{"formula": "(111) monoclinic Ba2P7I surface", "sg": "P21/m", "xc": "DFT (r2SCAN)", "γ_surf [J m⁻²]": 0.3}